Simulation summary

compound & space group & case & theory & result \\
\hline
Zr4SnC2Te & P-6m2 & 119Sn Mössbauer spectrum & r2SCAN & isomeric shift of Sn referred to CaSnO3 or SnO2 2.10 mm/s; Sn quadrupole splitting 2.64 mm/s; main component V_zz of the EFG tensor at Sn -31.9 ×10²¹ V/m²; EFG asymmetry (Sn) 0.00 \\
ZrSnO4 (zirconium tin oxide) & No. 88 & 119Sn Mössbauer resonance & r2SCAN & isomeric shift of Sn referred to CaSnO3 or SnO2 0.33 mm/s; Sn quadrupole splitting -0.95 mm/s; main component V_zz of the EFG tensor at Sn 11.4 ×10²¹ V/m²; EFG asymmetry (Sn) 0.00 \\
Cs2Th2SnTe6 (cesium thorium tin telluride) & No. 12 & 119Sn Mössbauer resonance & r²SCAN+rVV10 & isomeric shift of Sn referred to CaSnO3 or SnO2 3.74 mm/s; Sn quadrupole splitting 0.23 mm/s; main component V_zz of the EFG tensor at Sn -2.80 ×10²¹ V/m²; EFG asymmetry (Sn) 0.24 \\
AuSn2Se (gold tin selenide) & No. 166 & 119Sn Mössbauer resonance & r²SCAN+rVV10 & isomeric shift of Sn referred to CaSnO3 or SnO2 2.75 mm/s; Sn quadrupole splitting -0.12 mm/s; main component V_zz of the EFG tensor at Sn 1.49 ×10²¹ V/m²; EFG asymmetry (Sn) 0.00 \\
Hf2SnSb3 (hafnium tin antimonide) & No. 115 & 119Sn Mössbauer resonance & r2SCAN & isomeric shift of Sn referred to CaSnO3 or SnO2 2.00 mm/s; Sn quadrupole splitting 2.16 mm/s; main component V_zz of the EFG tensor at Sn -26.0 ×10²¹ V/m²; EFG asymmetry (Sn) 0.00 \\
Au9Sn & C2/m & 119Sn Mössbauer spectrum & r2SCAN & isomeric shift of Sn referred to CaSnO3 or SnO2 2.27 mm/s; Sn quadrupole splitting 0.20 mm/s; main component V_zz of the EFG tensor at Sn 2.07 ×10²¹ V/m²; EFG asymmetry (Sn) 0.98 \\
ZrSnS2 & R-3m & 119Sn Mössbauer spectrum & r2SCAN & isomeric shift of Sn referred to CaSnO3 or SnO2 3.20 mm/s; Sn quadrupole splitting -1.36 mm/s; main component V_zz of the EFG tensor at Sn 16.4 ×10²¹ V/m²; EFG asymmetry (Sn) 0.00 \\
NiZrSnSe3 (nickel zirconium tin selenide) & No. 63 & 119Sn Mössbauer resonance & r²SCAN+rVV10 & isomeric shift of Sn referred to CaSnO3 or SnO2 3.38 mm/s; Sn quadrupole splitting 1.76 mm/s; main component V_zz of the EFG tensor at Sn 18.5 ×10²¹ V/m²; EFG asymmetry (Sn) 0.98 \\
intermetallic SrMgPt2Sn & No. 119 & 119Sn Mössbauer resonance & r2SCAN & isomeric shift of Sn referred to CaSnO3 or SnO2 1.69 mm/s \\
Sc5Sn2Sb (scandium tin antimonide) & No. 140 & 119Sn Mössbauer resonance & r2SCAN & isomeric shift of Sn referred to CaSnO3 or SnO2 1.81 mm/s; Sn quadrupole splitting -0.92 mm/s; main component V_zz of the EFG tensor at Sn 10.5 ×10²¹ V/m²; EFG asymmetry (Sn) 0.60 \\
Pb5SnCl12 (lead tin chloride) & No. 12 & 119Sn Mössbauer resonance & r²SCAN+rVV10 & isomeric shift of Sn referred to CaSnO3 or SnO2 4.40 mm/s; Sn quadrupole splitting -0.44 mm/s; main component V_zz of the EFG tensor at Sn 5.30 ×10²¹ V/m²; EFG asymmetry (Sn) 0.01 \\
Ge2SiSn & No. 122 & 119Sn Mössbauer resonance & r2SCAN & isomeric shift of Sn referred to CaSnO3 or SnO2 1.85 mm/s; Sn quadrupole splitting -0.11 mm/s; main component V_zz of the EFG tensor at Sn 1.35 ×10²¹ V/m²; EFG asymmetry (Sn) 0.00 \\